ZnSiSe3 [I-42d], (102) face; r²SCAN+rVV10 (remark: may be polar); surface energy γ: 0.65 J/m^2
Ge3O4 [Pbam], (010) face, thickness t = 8.4 Å; MACE-MPA-0 (machine-learned potential); surface energy γ: 0.26 J/m^2
Mg2NiSi [P63/mmc], (10-10) surface, 7.1 Å film; HSE12s (remark: doubtful: it includes the strain energy of another functional's geometry); surface energy γ: 1.36 J/m^2
ScW3B4 [Amm2], (001) surface; DFT (PBEsol); surface energy γ: 3.37 J/m^2
CoNiIr2 [I-4m2], (111) surface; r2SCAN meta-GGA; surface energy γ: 2.57 J/m^2
eta-Ni3Ti [P63/mmc], (0001) face, thickness t = 18.5 Å; SevenNet-l3i5 (machine-learned potential); surface energy γ: 1.75 J/m^2
Ga5CoTm [P4/mmm], (112) face, outermost layer 2 Ga, subsurface TmCoGa; r2SCAN meta-GGA; surface energy γ: 1.26 J/m^2
eitelite Na2MgC2O6, (01-18) face; r2SCAN meta-GGA; surface energy γ: 0.43 J/m^2
BaCu2SnSe4 [Ama2], (100) surface, ending in half a plane of Ba over Se; r²SCAN+rVV10; surface energy γ: 0.58 J/m^2
Al2ZnGeN4 [I-42m], (101) face, outermost layer half a plane of Zn, subsurface N; r2SCAN meta-GGA; surface energy γ: 2.93 J/m^2
hexagonal perovskite NiRbCl3, (10-10) face, outermost layer Rb, subsurface Cl; r²SCAN+U; surface energy γ: 0.14 J/m^2
PdBaO3 [P63mc], (11-20) face, thickness t = 5.7 Å; HSE06 hybrid DFT; surface energy γ: 0.70 J/m^2
AlFe3Sc2 [P63/mmc], (11-20) face; r2SCAN meta-GGA; surface energy γ: 1.95 J/m^2
V9In2Bi [P-3c1], (10-10) surface; r2SCAN meta-GGA; surface energy γ: 1.67 J/m^2
C6H5OF [P21], (10-1) face; r²SCAN+rVV10; surface energy γ: 0.14 J/m^2
Li3WO4(OH) [P63mc], (10-11) surface; r2SCAN meta-GGA; surface energy γ: 0.40 J/m^2